Calculated properties

La2P3 in R-3m, No. 166; r2SCAN; real dielectric function ε1(633 nm): 3.6; imaginary dielectric function ε2(633 nm): 16
GaZnZr4 in I422, No. 97; r2SCAN; real dielectric function ε1(633 nm): -1.4; imaginary dielectric function ε2(633 nm): 23
AuCuCa2 in Amm2, No. 38; r2SCAN; real dielectric function ε1(633 nm): -4.6; imaginary dielectric function ε2(633 nm): 11
PtCo2W in I-4m2, No. 119; r2SCAN; real dielectric function ε1(633 nm): 11; imaginary dielectric function ε2(633 nm): 28
Y3Rh4In4 in Immm; r2SCAN; real dielectric function ε1(633 nm): -4.5; imaginary dielectric function ε2(633 nm): 21
Pt2MgCa2 in Immm, No. 71; r2SCAN; real dielectric function ε1(633 nm): -2.9; imaginary dielectric function ε2(633 nm): 10
Ga2Ni2Mn in P-3m1, No. 164; r2SCAN; real dielectric function ε1(633 nm): -2.5; imaginary dielectric function ε2(633 nm): 15
GaCuAu2 in Amm2, No. 38; r2SCAN; real dielectric function ε1(633 nm): -16; imaginary dielectric function ε2(633 nm): 18
NiCo4Cr in P4/mmm, No. 123; r2SCAN; real dielectric function ε1(633 nm): -11; imaginary dielectric function ε2(633 nm): 29